Calculated properties

* Li4MnSi2O7 (Cc): r2SCAN+U CBM effective mass 0.55 m_0
* ZnMn₃O₇ (R3̄): r2SCAN+U+rVV10 shifted to the HSE06 gap direct-transition absorption onset at α = 1 × 10⁴ cm⁻¹ 3.54 eV, computed E_onset − E_g 0.15 eV, direct-transition absorption onset at α = 10 × 10⁴ cm⁻¹ 3.84 eV, α_dir(589 nm) 0.00 per μm, η_max of an ideal 0.5 μm thick solar cell (direct transitions only) 1.1 %
* CdZnTe₂(100) [zincblende (110)]/AlAs(110): r2SCAN+rVV10 ideal work of separation 0.522 J m-2, minimum distance across the interface d_min 2.44 angstrom, dipole potential step across the interface 0.0771 eV
* PtNiCu2Al6 (P3m1): DFT-r2SCAN (remark: doubtful) DOS within ~0.4 eV of E_F 0.184 states/eV per atom